DFT results

## rhombohedral SnC2SbH7 (R3m)
HSE06 with spin-orbit coupling results
overall share of the conduction edge's spins on one axis in HSE06: 50 %
excess of the least direct gap over the band gap with spin-orbit coupling in HSE06: 0.00 eV
valley splitting of the valence edge in HSE06: 0.000 meV